DFT results

Calculations on the (111) facet of CdVO3 (cadmium vanadium oxide) (Pnma, #62) with r2SCAN yield a specific surface energy of 0.8 J/m².